zinc-blende InP (F-43m), +0.75% biaxial strain in the (001) plane by PBEsol -> softest optical mode frequency at q = 0 (negative if unstable) 291.5 cm⁻¹, lattice thermal conductivity (κxx + κyy + κzz)/3 at 300 K 67.88 W m⁻¹ K⁻¹, lattice thermal conductivity perpendicular to the c axis at 300 K 68.03 W m⁻¹ K⁻¹, phonon thermal conductivity along the c-axis at 300 K 67.58 W m⁻¹ K⁻¹, Tr(κL)/3 at 300 K with zero isotopic mass variance 68.61 W m⁻¹ K⁻¹; vs measured: InP (F-43m): thermal conductivity 0.68 W/(cm K) (300 K, n-type); unstrained InP (zincblende, F-43m): thermal conductivity 68 W/(m K) (298 K)
LiTlTaP3 (No. 40) by PET-MAD-S 1.6 (machine-learned potential) -> softest optical mode frequency at q = 0 (negative if unstable) -157.7 cm⁻¹